DFT results

Au(001) on La2O3(0001) (A-type sesquioxide structure) was studied in r²SCAN+rVV10, where its spacing equals 2.20 Å. Within r²SCAN+rVV10, a film of Rh(111) on Sr-terminated SrSnO$_{3}$(010) is found to have a spacing of 2.35 Å.